{"compound": "usovite (Ba2CaMgAl2F14)", "experiment": "refractive index 1.444 (usovite, at 589 nm, greatest principal value)", "method": "HSE06", "electronic permittivity": 2.14, "refractive index": 1.46, "birefringence": 0.003, "reflectance below the gap": 0.035, "electronic polarisability [Å³ per formula unit]": 16.9}
{"compound": "RbSbS2", "space_group": "P-1", "method": "r2SCAN and r2SCAN+rVV10", "electronic permittivity": 5.17, "ionic permittivity": 14.2, "refractive index": 2.27, "birefringence": 0.581, "reflectance below the gap": 0.151, "electronic polarisability [Å³ per formula unit]": 16.3}
{"compound": "Ag2PbGeS4", "space_group": "Ama2", "method": "r2SCAN", "electronic permittivity": 7.71, "ionic permittivity": 19.2, "refractive index": 2.78, "birefringence": 0.081, "reflectance below the gap": 0.221, "electronic polarisability [Å³ per formula unit]": 30.1}
{"compound": "BiMg2VO6", "space_group": "Cmcm", "method": "r2SCAN", "remark": "has imaginary modes", "electronic permittivity": 3.73, "ionic permittivity": 9.18, "refractive index": 1.93, "birefringence": 0.154, "reflectance below the gap": 0.101, "electronic polarisability [Å³ per formula unit]": 15.1}
{"compound": "AlCrO2(OH)2", "space_group": "Pm", "method": "HSE06, on the structure from r2SCAN+U", "electronic permittivity": 3.71}
{"compound": "MnGaMoO6", "space_group": "P4_2nm", "method": "r2SCAN+U and HSE06", "electronic permittivity": 7.48, "ionic permittivity": 19.6, "refractive index": 2.74, "birefringence": 0.293, "reflectance below the gap": 0.216, "electronic polarisability [Å³ per formula unit]": 14.9}
{"compound": "TlErS2", "space_group": "R-3m", "method": "HSE06", "electronic permittivity": 6.46, "refractive index": 2.54, "birefringence": 0.134, "reflectance below the gap": 0.189, "electronic polarisability [Å³ per formula unit]": 15.5}
{"compound": "Sr2YMoO6", "space_group": "C2/m", "method": "r2SCAN+U and HSE06", "electronic permittivity": 4.34, "ionic permittivity": 29.2, "refractive index": 2.08, "birefringence": 0.011, "reflectance below the gap": 0.123, "electronic polarisability [Å³ per formula unit]": 17.6}
{"compound": "V2WO8", "space_group": "Cm", "method": "r2SCAN", "electronic permittivity": 5.38, "refractive index": 2.32, "birefringence": 0.524, "reflectance below the gap": 0.158, "electronic polarisability [Å³ per formula unit]": 20.2, "highest polar longitudinal frequency [cm-1]": 1081}
{"compound": "GdRuO4", "space_group": "C2/c", "method": "HSE06", "electronic permittivity": 5.87, "refractive index": 2.42, "birefringence": 0.419, "reflectance below the gap": 0.173, "electronic polarisability [Å³ per formula unit]": 10.9}
{"compound": "Ca2BiNbO6", "space_group": "Cmc21", "method": "HSE06", "electronic permittivity": 3.63, "refractive index": 1.90, "birefringence": 0.140, "reflectance below the gap": 0.097, "electronic polarisability [Å³ per formula unit]": 17.2}
{"compound": "Li6O(PO4)Br", "space_group": "F-43m", "method": "HSE06", "electronic permittivity": 2.70, "refractive index": 1.64, "birefringence": 0.000, "reflectance below the gap": 0.059, "electronic polarisability [Å³ per formula unit]": 12.2}
{"compound": "RbH2PO4", "space_group": "I-42d", "experiment": "refractive index 1.5 (single crystal, at 347 nm, along c, 293 K)", "method": "HSE06", "electronic permittivity": 2.25, "refractive index": 1.50, "birefringence": 0.039, "reflectance below the gap": 0.040, "electronic polarisability [Å³ per formula unit]": 7.30}